Simulation summary

BiRhS (space group P213) / PET-OMat-S+D3(BJ) (machine-learned potential) / cell volume V (12 atoms) 231.4 Å³
TiPt (space group P4/mmm) / MEAM (force field) / unit cell volume 31.62 Å³ / number of formula units Z 1
AgAuCl6 (space group R-3) / DFT (r2SCAN) / unit cell volume (hexagonal axes, Z = 3) 583.7 Å³
NbTi3Hf2N6 (space group C2/m) / PET-MAD-S 1.6 (machine-learned potential) / volume of the unit cell (24 atoms) 252.0 Å³
PtGe2Te2I4 (space group P-3m1) / rev-vdW-DF2 / unit cell volume 290.1 Å³ / number of atoms in the cell 9
Sc2RhGa3 (space group P63/mmc) / DFT (r2SCAN) / volume of the unit cell (12 atoms) 199.4 Å³ / volume per atom 16.62 Å³
Ru2LaRbO6 (space group P4/mmm) / MACE-MPA-0 (machine-learned potential) / unit cell volume 129.0 Å³ / number of atoms in the cell 10 / volume per atom 12.90 Å³
SrCO3 (space group Pnma) / PBEsol+D3(BJ) (remark: doubtful: it relaxed to a cell whose proportions differ from the given one's by over 8%) / unit cell volume (Z = 4) 272.5 Å³
V2PbTlF9 (space group C2/c) / PBE+U / unit-cell volume (Z = 4) 803.9 Å³ / volume per atom 15.46 Å³
CuF2 (space group Cmce) / r2SCAN+D3(BJ) / unit cell volume 134.2 Å³ / number of atoms in the cell 12
CdZn4Se5 (space group I-4m2) / PET-OMat-S (machine-learned potential) / cell volume V 495.9 Å³ / number of formula units Z 2
Ta2W2S7Te (space group P3m1) / vdW-DF3-opt1 / unit-cell volume 232.1 Å³ / number of atoms in the cell 12 / volume per atom 19.35 Å³
Ga2CoF9 (space group C2/m) / r2SCAN+U / unit cell volume (Z = 2) 323.3 Å³
SnGeSi (space group Imma) / GFN1-xTB (tight binding) / unit cell volume 313.5 Å³ / number of atoms in the cell 12 / volume per atom 26.12 Å³
Ga4AsSb2P (space group Pm) / DFT (PBE) / unit cell volume 208.6 Å³ / number of formula units Z 1
SnTl2SiTe4 (space group P21/c) / r2SCAN+rVV10 / unit-cell volume 1094 Å³ / number of formula units Z 4